Calculated properties

tetragonal NbBi2 [I4/mcm]
functional: r2SCAN+rVV10
calculated density: 11.61 g/cm3
energy relative to the most stable decomposition products: 88 meV atom⁻¹
atomization energy per atom: 3.91 eV per atom
electronic DOS g(EF): 0.68 per eV per atom

triclinic AlHf2O3 [P-1]
functional: DFT (r2SCAN)
calculated density: 9.11 g/cm3

rhombohedral Hf2ZrN2 [R-3m]
functional: DFT (r2SCAN)
calculated density: 11.24 g/cm3
energy relative to the most stable decomposition products: -3 meV atom⁻¹
atomization energy per atom: 7.21 eV per atom
electronic DOS g(EF): 0.27 per eV per atom

spinel Y2CdSe4 [Fd-3m]
functional: r2SCAN+rVV10
calculated density: 5.05 g/cm3
energy relative to the most stable decomposition products: 3 meV atom⁻¹
atomization energy per atom: 4.74 eV per atom

cubic Y8FeNi7Bi8 [F-43m]
functional: DFT (r2SCAN)
calculated density: 8.73 g/cm3
energy relative to the most stable decomposition products: 92 meV atom⁻¹
atomization energy per atom: 4.37 eV per atom
electronic DOS g(EF): 0.05 per eV per atom

orthorhombic TiPtSi [Pnma]
functional: BEEF-vdW
calculated density: 9.98 g/cm3
energy relative to the most stable decomposition products: -110 meV atom⁻¹
electronic DOS g(EF): 0.18 per eV per atom

rhombohedral Cu3Al2Te6 [R3]
functional: DFT (r2SCAN)
calculated density: 5.410 g/cm3
average distance from each atom to its closest neighbor: 2.555 angstrom
a-axis lattice constant: 7.206 angstrom
unit-cell parameter c: 20.68 angstrom
average bond length from Cu to its 4 closest atoms: 2.552 angstrom

quaternary Heusler VCoRuSi
functional: DFT (r2SCAN)
calculated density: 8.14 g/cm3

a-Ti–Si–La–O (17.9 at.% Ti, 10.3 at.% Si, 6.2 at.% La and 65.6 at.% O)
functional: r2SCAN+rVV10
remark: a learned potential made the glass
mass density (ρ): 3.95 g/cm3

rhombohedral ordered Ga0.5Al1.5O3 [R3]
functional: DFT (r2SCAN)
calculated density: 4.67 g/cm3
energy relative to the most stable decomposition products: 10 meV atom⁻¹
atomization energy per atom: 6.05 eV per atom

triclinic Te2Se2O3 [P1]
functional: r2SCAN+rVV10
calculated density: 5.55 g/cm3
energy relative to the most stable decomposition products: 29 meV atom⁻¹
atomization energy per atom: 3.40 eV per atom

Ca2Pt4GaGe3 [P-4m2]
functional: DFT (r2SCAN)
remark: elastically unstable
calculated density: 10.2 g/cm3

Mg2Al2Se4S [P3m1]
functional: rev-vdW-DF2
calculated density: 3.64 g/cm3
energy relative to the most stable decomposition products: 13 meV atom⁻¹

BaGa2B2O7 [Cmcm]
functional: DFT (r2SCAN)
calculated density: 4.59 g/cm3
energy relative to the most stable decomposition products: -7 meV atom⁻¹
atomization energy per atom: 5.90 eV per atom

tetragonal In6SnBi [P4/mmm]
functional: DFT (r2SCAN)
remark: elastically unstable
calculated density: 7.70 g/cm3

orthorhombic BaBiP [Cmcm]
functional: r2SCAN+rVV10
calculated density: 6.56 g/cm3

monoclinic zirconium diselenide [P2_1/m]
functional: DFT (r2SCAN)
calculated density: 5.834 g/cm3
average distance from each atom to its closest neighbor: 2.707 angstrom
a-axis lattice constant: 5.414 angstrom
lattice parameter b: 3.971 angstrom
unit-cell parameter c: 6.935 angstrom
interaxial angle β in the conventional cell: 107.9 degrees
experiment: ZrSe2 (P-3m1): density = 5.47 g/cm³

orthorhombic Ca3Rh2Sn7 [Cmmm]
functional: DFT (r2SCAN)
calculated density: 6.37 g/cm3

a-GeTe (atomic ratio Ge:Te = 17:83)
functional: r2SCAN+rVV10
remark: a learned potential made the glass
mass density (ρ): 5.49 g/cm3

tetragonal NdCu2Ge2 [I4/mmm]
functional: DFT-PBEsol
calculated density: 8.158 g/cm3
average distance from each atom to its closest neighbor: 2.565 angstrom
a-axis lattice constant: 4.090 angstrom
unit-cell parameter c: 10.14 angstrom
⟨d⟩ from the Nd site to its 16 NNs: 3.202 angstrom
experiment: a = 4.129, c = 10.216 Å (CeAl2Ga2 type)

cubic HfAgCu4 [F-43m]
functional: DFT (r2SCAN)
calculated density: 10.92 g/cm3
average distance from each atom to its closest neighbor: 2.576 angstrom
a-axis lattice constant: 6.902 angstrom
⟨d⟩ from the Ag site to its 16 NNs: 2.893 angstrom

orthorhombic Mo2Mn4Zn3Al2B2 [Cmmm]
functional: DFT (r2SCAN)
calculated density: 6.74 g/cm3
energy relative to the most stable decomposition products: 54 meV atom⁻¹
atomization energy per atom: 3.97 eV per atom
electronic DOS g(EF): 0.38 per eV per atom

rhombohedral antimony trisulfide [R-3m]
functional: rev-vdW-DF2
calculated density: 4.62 g/cm3
experiment: Sb2S3 (Pnma): density = 4.6 g/cm³ (293 K)

monoclinic Cs2HgCd4SnSe8 [C2/c]
functional: r2SCAN+rVV10
calculated density: 5.40 g/cm3
energy relative to the most stable decomposition products: 1 meV atom⁻¹
atomization energy per atom: 2.86 eV per atom